Computed values

Q: What does r2SCAN give for Y2GaAl2 (space group No. 12)?
A: The net moment per formula unit is 0.61 μB.

Q: What does r²SCAN+rVV10 give for CsGaSe3 (space group No. 148)?
A: The net moment per formula unit is 0.00 μB.

Task: estimate the r2SCAN result for Yb4Os7Ge6 (space group No. 229).
Answer: net moment per formula unit 0.00 μB

Task: estimate the r2SCAN result for RbScF4 (space group No. 123).
Answer: net moment per formula unit 0.00 μB

Q: What does r2SCAN give for AlMo2Mn (space group No. 216) (remark: not the ground state)?
A: The net moment per formula unit is 3.47 μB.

Q: What does r²SCAN+rVV10 give for SiS2 (space group No. 26)?
A: The net moment per formula unit is 0.00 μB.

Q: What does r²SCAN+rVV10 give for NiCo(CN2)2 (space group P-6m2)?
A: The net moment per formula unit is 0.00 μB.

Q: What does r2SCAN give for Li3Ni2NbO6 (space group No. 12)?
A: The net moment per formula unit is 0.00 μB.

Q: What does r2SCAN give for Rb2CaCoF6 (space group P4/mmm)?
A: The net moment per formula unit is 0.00 μB.

Task: estimate the r2SCAN result for Ba2MgSn6 (space group No. 164).
Answer: net moment per formula unit 0.00 μB

Task: estimate the r2SCAN result for NaSmS2 (space group No. 166) (remark: other calculations of this phase find no net moment).
Answer: net moment per formula unit 5.0 μB

Q: What does r2SCAN give for Nb4VGe3 (space group No. 140)?
A: The net moment per formula unit is 0.00 μB.

Q: What does r²SCAN+U give for MnSi2B2O8 (space group No. 165) (remark: the magnetic order is undecided)?
A: The net moment per formula unit is 5.00 μB.

Task: estimate the HSE06 result for MoO3 (space group Pbcn).
Answer: net moment per formula unit 0.00 μB

Task: estimate the r2SCAN result for La2RuCoO6 (space group No. 225) (remark: another spin order may be lower).
Answer: net moment per formula unit 5.0 μB

Task: estimate the HSE06 result for Na16Si7O20(O2)2 (space group No. 1).
Answer: net moment per formula unit 0.00 μB

Q: What does PBEsol give for BaCeGe2 (space group No. 63) (remark: another spin order may be lower)?
A: The net moment per formula unit is 1.00 μB.

Q: What does r2SCAN give for PbLa4SnS8 (space group No. 82)?
A: The net moment per formula unit is 0.00 μB.

Q: What does r2SCAN give for CaVO2 (space group No. 166)?
A: The net moment per formula unit is 0.00 μB.

Q: What does r2SCAN give for Sc5Pt3 (space group No. 193)?
A: The net moment per formula unit is 0.00 μB.

Q: What does r2SCAN give for NaRhHg3 (space group Pm-3m)?
A: The net moment per formula unit is 0.00 μB.

Task: estimate the rSCAN result for CrPt2 (space group No. 139).
Answer: net moment per formula unit 0.00 μB

Q: What does r2SCAN give for PdGe2 (space group No. 58)?
A: The net moment per formula unit is 0.00 μB.

Task: estimate the PBE result for NiCoC2O6 (space group No. 148) (remark: another spin order may be lower).
Answer: net moment per formula unit 5.0 μB

Q: What does HSEsol give for Mg5Te4Se (space group No. 119)?
A: The net moment per formula unit is 0.00 μB.

Task: estimate the optB88-vdW result for VRuNb2O8 (space group Immm) (remark: doubtful; another spin order may be lower).
Answer: net moment per formula unit 0.63 μB

Q: What does r2SCAN give for CeRuGeH2 (space group No. 63)?
A: The net moment per formula unit is 0.83 μB.

Q: What does r2SCAN give for Th2CI3 (space group No. 72)?
A: The net moment per formula unit is 0.00 μB.

Q: What does r2SCAN give for MoB (space group No. 62)?
A: The net moment per formula unit is 0.00 μB.

Task: estimate the r2SCAN result for V3MoO8 (space group No. 65).
Answer: net moment per formula unit 5.00 μB

Q: What does r2SCAN give for Pd12Pt3In (space group No. 123)?
A: The net moment per formula unit is 3.15 μB.

Task: estimate the r2SCAN result for MoPt2 (space group Immm).
Answer: net moment per formula unit 0.00 μB